Calculated properties

r²SCAN run on BaW2O6(TeO3) (Pnma) finished: electrons per atom (filled shells, Ba 5p) = 5.9, band centre from the valence band top (filled shells, Ba 5p) = -10.09 eV, electrons per atom (filled shells, W 5d) = 3.1, band centre from the valence band top (filled shells, W 5d) = -4.14 eV, electrons per atom (filled shells, Te 5s) = 1.4, band centre from the valence band top (filled shells, Te 5s) = -7.46 eV
r²SCAN run on Heusler FeRu2Si finished: electrons per atom (filled shells, Ru 4d) = 7.5, band centre from the Fermi level (filled shells, Ru 4d) = -2.86 eV, electrons per atom (filled shells, Fe 3d) = 6.4, band centre from the Fermi level (filled shells, Fe 3d) = -3.72 eV, electrons per atom (filled shells, Si 3p) = 2.8, band centre from the Fermi level (filled shells, Si 3p) = -4.70 eV
r2SCAN+rVV10 run on C15H11MnN12 (P-1) finished: electrons per atom (filled shells, Mn 3d) = 5.1, band centre from the valence band top (filled shells, Mn 3d) = -3.02 eV, electrons per atom (filled shells, C 2p) = 2.6, band centre from the valence band top (filled shells, C 2p) = -5.89 eV, electrons per atom (filled shells, N 2p) = 3.2, band centre from the valence band top (filled shells, N 2p) = -5.25 eV
r²SCAN run on HgSc3O (Pm-3m) finished: electrons per atom (filled shells, Sc 3d) = 1.9, band centre from the Fermi level (filled shells, Sc 3d) = -2.14 eV, electrons per atom (filled shells, Hg 5d) = 9.8, band centre from the Fermi level (filled shells, Hg 5d) = -7.81 eV, electrons per atom (filled shells, O 2p) = 4.9, band centre from the Fermi level (filled shells, O 2p) = -7.13 eV
r²SCAN run on PtUGe (Imm2) finished: electrons per atom (filled shells, Ge 4s) = 1.3, band centre from the Fermi level (filled shells, Ge 4s) = -9.05 eV, electrons per atom (filled shells, Ge 4p) = 2.7, band centre from the Fermi level (filled shells, Ge 4p) = -3.33 eV
r2SCAN+rVV10 run on PdFrTe (C2/m) finished: electrons per atom (filled shells, Pd 4d) = 9.4, band centre from the Fermi level (filled shells, Pd 4d) = -2.52 eV, electrons per atom (filled shells, Te 5s) = 1.8, band centre from the Fermi level (filled shells, Te 5s) = -11.41 eV, electrons per atom (filled shells, Te 5p) = 4.7, band centre from the Fermi level (filled shells, Te 5p) = -2.65 eV
r²SCAN run on Zn2HfSc (P4/mmm) finished: electrons per atom (filled shells, Sc 3d) = 2.1, band centre from the Fermi level (filled shells, Sc 3d) = -1.57 eV, electrons per atom (filled shells, Hf 5d) = 3.6, band centre from the Fermi level (filled shells, Hf 5d) = -1.80 eV, electrons per atom (filled shells, Zn 3d) = 9.9, band centre from the Fermi level (filled shells, Zn 3d) = -7.26 eV
r²SCAN run on In5Cr2Hf4 (P2/m) finished: electrons per atom (filled shells, Hf 5d) = 3.1, band centre from the Fermi level (filled shells, Hf 5d) = -1.99 eV, electrons per atom (filled shells, Cr 3d) = 5.0, band centre from the Fermi level (filled shells, Cr 3d) = -1.99 eV, electrons per atom (filled shells, In 5s) = 1.1, band centre from the Fermi level (filled shells, In 5s) = -5.95 eV
r²SCAN run on Ni6YGe4 (P-6m2) finished: electrons per atom (filled shells, Y 4d) = 2.3, band centre from the Fermi level (filled shells, Y 4d) = -3.21 eV, electrons per atom (filled shells, Ni 3d) = 8.9, band centre from the Fermi level (filled shells, Ni 3d) = -2.27 eV, electrons per atom (filled shells, Ge 4s) = 1.4, band centre from the Fermi level (filled shells, Ge 4s) = -9.70 eV
r²SCAN run on GaCr8Ta3 (P3m1) finished: electrons per atom (filled shells, Ga 4p) = 2.5, band centre from the Fermi level (filled shells, Ga 4p) = -3.45 eV
r2SCAN+rVV10 run on Ag5Br4F (R3m) finished: electrons per atom (filled shells, Ag 4d) = 9.9, band centre from the valence band top (filled shells, Ag 4d) = -2.63 eV, electrons per atom (filled shells, Br 4p) = 5.5, band centre from the valence band top (filled shells, Br 4p) = -3.21 eV, electrons per atom (filled shells, F 2p) = 5.7, band centre from the valence band top (filled shells, F 2p) = -4.16 eV
r²SCAN run on SnAuNd (P6_3mc) finished: electrons per atom (filled shells, Sn 5p) = 3.1, band centre from the Fermi level (filled shells, Sn 5p) = -2.91 eV
r2SCAN+rVV10 run on Rb2Pt3Te4 (Fmmm) finished: electrons per atom (filled shells, Rb 4p) = 6.0, band centre from the valence band top (filled shells, Rb 4p) = -12.06 eV, electrons per atom (filled shells, Pt 5d) = 9.1, band centre from the valence band top (filled shells, Pt 5d) = -2.88 eV, electrons per atom (filled shells, Te 5s) = 1.8, band centre from the valence band top (filled shells, Te 5s) = -11.66 eV
r²SCAN run on NiDySi2 (Cmcm) finished: electrons per atom (filled shells, Dy 5d) = 2.4, band centre from the Fermi level (filled shells, Dy 5d) = -3.01 eV, electrons per atom (filled shells, Ni 3d) = 8.9, band centre from the Fermi level (filled shells, Ni 3d) = -2.70 eV, electrons per atom (filled shells, Si 3p) = 2.9, band centre from the Fermi level (filled shells, Si 3p) = -3.84 eV
r²SCAN run on GePoO4 (I4_1/amd) finished: electrons per atom (filled shells, O 2p) = 5.0, band centre from the valence band top (filled shells, O 2p) = -2.64 eV
r2SCAN+rVV10 run on AlY4At5 (C2/m) finished: electrons per atom (filled shells, Y 4d) = 2.1, band centre from the Fermi level (filled shells, Y 4d) = -2.43 eV, electrons per atom (filled shells, Al 3p) = 2.6, band centre from the Fermi level (filled shells, Al 3p) = -1.33 eV, electrons per atom (filled shells, At 6p) = 5.2, band centre from the Fermi level (filled shells, At 6p) = -4.44 eV